1. cubic GaSb: PBEsol unit-cell volume (8 atoms) 228.8 Å³
2. Sc3SeTe2 (space group Immm): LDA volume of the unit cell 267.7 Å³, number of formula units Z 2, volume per atom 22.31 Å³
3. EuBiW2O9 (space group Pnma): BLYP unit-cell volume 787.8 Å³, number of atoms in the cell 52
4. Ru2SiO7 (space group P21): r²SCAN+rVV10 cell volume V 700.2 Å³, number of formula units Z 6
5. CdHgTe2 (space group R3m): PET-MAD-S 1.6 (machine-learned potential) unit-cell volume (hexagonal axes, 12 atoms) 424.4 Å³
6. ScTiNbB6 (space group P6mm): r²SCAN unit cell volume 247.1 Å³, number of atoms in the cell 27, volume per atom 9.150 Å³
7. Ca2AuSi3 (space group Fmmm): r²SCAN unit cell volume (48 atoms) 1019 Å³, volume per atom 21.23 Å³
8. MnNbS4 (space group P2/m): r²SCAN+D3(BJ) unit-cell volume (6 atoms) 118.3 Å³